According to DFT (r2SCAN), tetragonal Sn2AgRh5 (102) in #141 (slab: large) has an adsorption energy of H2O by r2SCAN of -0.44 eV, an adsorption energy of NH3 by r2SCAN of -0.97 eV and an adsorption energy of H2O less that of NH3 by r2SCAN of 0.52 eV.